Task: estimate the r2SCAN result for Zr2TiIr3 (Imma).
Answer: energy above the convex hull 75 meV per atom, cohesion energy 7.16 eV per atom, Fermi-level density of states 0.43 per eV per atom, bare electronic specific heat coefficient γ 6.06 mJ/(mol K²), density 13.43 g cm⁻³ and formation enthalpy with spin-orbit coupling -0.914 eV per atom

Q: What does r2SCAN give for Ag₃Zn (P4/mmm)?
A: The energy above the convex hull is 11 meV per atom, the cohesion energy is 2.54 eV per atom, the Fermi-level density of states is 0.27 per eV per atom, the bare electronic specific heat coefficient γ is 2.52 mJ/(mol K²) and the density is 9.84 g cm⁻³.

Q: What does r2SCAN give for BaAu₃Si (P4/nmm)?
A: The energy above the convex hull is 0.0 meV per atom, the cohesion energy is 4.01 eV per atom, the Fermi-level density of states is 0.50 per eV per atom, the bare electronic specific heat coefficient γ is 5.90 mJ/(mol K²), the density is 11.03 g cm⁻³ and the formation enthalpy with spin-orbit coupling is -0.612 eV per atom.

Q: What does r2SCAN give for Ni₁₂Pd₂Ge₇ (P6̄)?
A: The energy above the convex hull is 41 meV per atom, the cohesion energy is 4.61 eV per atom, the Fermi-level density of states is 0.33 per eV per atom, the bare electronic specific heat coefficient γ is 16.2 mJ/(mol K²) and the density is 9.20 g cm⁻³.

Task: estimate the r2SCAN result for FeNi₉Ge₂ (P4/mmm).
Answer: energy above the convex hull 12 meV per atom, cohesion energy 4.72 eV per atom, Fermi-level density of states 0.44 per eV per atom, bare electronic specific heat coefficient γ 12.5 mJ/(mol K²) and density 9.18 g cm⁻³

Q: What does r2SCAN give for NbAuAl (I4mm)?
A: The energy above the convex hull is 70 meV per atom, the cohesion energy is 4.82 eV per atom, the Fermi-level density of states is 0.60 per eV per atom, the bare electronic specific heat coefficient γ is 4.26 mJ/(mol K²), the density is 10.59 g cm⁻³ and the formation enthalpy with spin-orbit coupling is -0.353 eV per atom.

Q: What does r2SCAN give for Sc4Cu3Al (P4/mmm)?
A: The energy above the convex hull is 23 meV per atom, the cohesion energy is 4.23 eV per atom, the Fermi-level density of states is 0.59 per eV per atom, the bare electronic specific heat coefficient γ is 11.20 mJ/(mol K²) and the density is 4.67 g cm⁻³.

Task: estimate the r2SCAN result for BaRuAgP (P4/nmm).
Answer: energy above the convex hull 51 meV per atom, cohesion energy 4.38 eV per atom, Fermi-level density of states 0.46 per eV per atom, bare electronic specific heat coefficient γ 4.36 mJ/(mol K²) and density 6.67 g cm⁻³